DFT results

Compound  Functional  dip position in the reflection spectrum [nm]  Reflectivity at the bottom of the spectral dip [%]
SrMg2 Laves phase  r²SCAN  520  62